Calculated properties

We ran AM05+SOC on Ta3Nb in No. 225 and found that its unit cell volume is 280.8 Å³, its number of formula units Z is 4 and its volume per atom is 17.55 Å³. When Fe2Co3Ni4 in No. 12 is calculated with r2SCAN, the unit cell volume is 196.6 Å³, the number of atoms in the cell is 18 and the volume per atom is 10.92 Å³. When Mg3SnGe5P6 in No. 8 is calculated with PET-OMat-S (machine-learned potential), the unit cell volume is 595.6 Å³ and the number of formula units Z is 2. When Li4HgP2 in No. 166 is calculated with r2SCAN, the unit cell volume (hexagonal axes) is 399.4 Å³ and the number of atoms in the cell is 21.